Q: What does DFT-r2SCAN give for tetragonal Sc$_2$OsTl (space group P4/mmm, No. 123)?
A: The electronic DOS at the Fermi energy is 0.31 per eV per atom.

Task: estimate the DFT-r2SCAN result for orthorhombic ordered In$_{0.1875}$Ga$_{0.8125}$ (space group Pmm2, No. 25).
Answer: average volume per atom 19.9 Å3/atom